Simulation summary

Ca2Cu15Ag2 (space group R-3m, #166) by r²SCAN → formation energy relative to the convex hull 33 meV atom⁻¹, cohesive energy E_c 3.64 eV atom⁻¹, D(E_F) 0.30 per eV per atom, unenhanced Sommerfeld coefficient γ 13.5 mJ/(mol K²), volumetric mass density 7.74 g/cm^3
Mn2Sb3 (space group R-3c) by PBEsol+DMFT → γ 61.05 mJ/(mol K²)
LiMgLa2Ru2Si4 (space group C222, #21) by PBEsol+DMFT → γ 18.63 mJ/(mol K²)
PdAu (space group R-3m, #166) by PBEsol+DMFT → γ 1.704 mJ/(mol K²)
Mo2Rh5Pt2 (space group C2/m) by r²SCAN → formation energy relative to the convex hull 69 meV atom⁻¹, cohesive energy E_c 5.74 eV atom⁻¹, D(E_F) 0.85 per eV per atom, unenhanced Sommerfeld coefficient γ 18.09 mJ/(mol K²), volumetric mass density 14 g/cm^3, ΔE_f with SOC -0.196 eV atom⁻¹
Zr5Ni2Ir (space group I4/mcm, #140) by r²SCAN → formation energy relative to the convex hull 33 meV atom⁻¹, cohesive energy E_c 6.09 eV atom⁻¹, D(E_F) 1.06 per eV per atom, unenhanced Sommerfeld coefficient γ 20.00 mJ/(mol K²), volumetric mass density 8.52 g/cm^3, ΔE_f with SOC -0.486 eV atom⁻¹
amorphous Ta2O5/GeO2-doped HfO2 (9.9 mol% Ta2O5 and 8.8 mol% GeO2) by r2SCAN+rVV10 (remark: a learned potential made the glass) → phonon entropy at 300 K 2.43 k_B per atom, zero point energy E_ZP 69.4 meV atom⁻¹
As2Se3 (space group C2/m, #12) by r2SCAN+rVV10 → Cv (T = 50 K) 49.5 J/(mol K), Cv (T = 100 K) 90.5 J/(mol K), Cv (T = 200 K) 114.0 J/(mol K), Cv (T = 298 K) 119.5 J/(mol K), Cv (T = 600 K) 123.5 J/(mol K), Cv (T = 1000 K) 124.5 J/(mol K); vs measured: As2Se3 (monoclinic, P21/c): heat capacity = 121.4 J/(mol K) (298.15 K)
Mo2Ir (space group P-6m2, #187) by PBEsol+DMFT → γ 6.732 mJ/(mol K²)
Ni3Co2Te8 (space group C2/m, #12) by r²SCAN → formation energy relative to the convex hull 98 meV atom⁻¹, cohesive energy E_c 3.31 eV atom⁻¹, D(E_F) 0.53 per eV per atom, unenhanced Sommerfeld coefficient γ 16.4 mJ/(mol K²), volumetric mass density 7.24 g/cm^3, ΔE_f with SOC -0.109 eV atom⁻¹
CdBeSe2 (space group Cm, #8) by GGA-PBEsol → wavenumber of the lowest-lying optical phonon at the Brillouin zone centre (negative if imaginary) 37.96 cm-1, ⟨ε_∞⟩ 7.013, linear CTE α_avg (300 K) 6.249 ppm/°C, mean Gruneisen parameter ⟨γ⟩ (300 K) 0.696, constant-pressure heat capacity (Cp) at 300 K 89.24 J/(mol K), entropy (298.15 K) 131.40 J/(mol K)
Ti2SnSe6 (space group P-31m, #162), at 2 GPa by PBEsol+DMFT → γ 5.319 mJ/(mol K²)